With DFT-r2SCAN, we obtain for rhombohedral WTe$_{2}$F [R$\bar{3}$m, No. 166] a volume of the unit cell (hexagonal axes, Z = 3) of 278.7 Å³. With DFT-PBEsol, we obtain for chalcopyrite CdSiP$_{2}$ a volume of the unit cell of 334.5 Å³ and a number of formula units Z of 4. With DFT-PBEsol, we obtain for MoFe4 [Fmmm] (remark: doubtful: it relaxed to a cell whose proportions differ from the given one's by over 8%) a volume of the unit cell (20 atoms) of 236.6 Å³. Calculations on RhAu [I41/amd] with MACE-MPA-0 (machine-learned potential) yield a volume of the unit cell (Z = 4) of 127.7 Å³ and a volume per atom of 15.96 Å³.